Calculated properties

SevenNet-0 (machine-learned potential) predicts that Pb₄C₃Ge (space group P4̄3m, No. 215) has a unit-cell volume (8 atoms) of 180.4 Å³ and a volume per atom of 22.55 Å³.